Computed values

Calculations on the point defect Ru_Fe in tetragonal FeMnAl2 (P4/mmm, #123) (1 out of 8) with SevenNet-l3i5 (machine-learned potential) yield a substitution energy of -0.39 eV.
Calculations on the point defect Mn_Ti (6-fold site) in monoclinic Ti3Ni4Si4 (C2/m, #12) (1 out of 9) with r²SCAN+rVV10 yield a substitution energy of 1.53 eV.
Calculations on In substituting for Ga (site 1 of 3) in Mg2CuGa8 (Cmmm) (1 in 24) with PBEsol yield a substitution energy of 0.18 eV.
Calculations on the point defect Ga_Si (site 2 of 3) in beta′-Mg9Si5 (1 out of 10) with optPBE-vdW yield a substitution energy of 0.14 eV.
Calculations on Nb substituting for Re (site 1 of 2) in Re3MoO12 (Pmmm) (1 in 6) with PBEsol (remark: doubtful) yield a substitution energy of -3.15 eV.
With vdW-DF-C09, we obtain for the point defect Zr_Ca in rhombohedral Ca2RhIn3 (R-3m, #166) (1 out of 8) (remark: doubtful: it includes the strain energy of another functional's geometry) a substitution energy of 0.97 eV.
Calculations on the point defect Bi_Se (site 1 of 2) in orthorhombic BeCdSe2 (Pna2_1, #33) (1 out of 16) with r²SCAN+D3(BJ)-ATM (remark: doubtful: it includes the strain energy of another functional's geometry) yield a substitution energy of 3.40 eV.
With r2SCAN, we obtain for the point defect Ag_Hf in zircon-type hafnium(IV) silicate (1 out of 6) a substitution energy of 15.30 eV.
Calculations on the point defect Au_Co in cubic TiFeCo4 (F-43m, #216) (1 out of 16) with r2SCAN (remark: doubtful) yield a substitution energy of 1.11 eV.
Calculations on Fe substituting for Co in CoPtPdCu (P4mm) (1 in 8) with r2SCAN yield a substitution energy of -0.72 eV.
Calculations on the point defect Pb_Ta in L12 TaCo3 (1 out of 8) with HSE06 yield a substitution energy of 3.04 eV.
With HSE06, we obtain for Pt substituting for Ru in Ru2Cl5I (Amm2) (1 in 8) (remark: doubtful: it includes the strain energy of another functional's geometry) a substitution energy of 0.52 eV.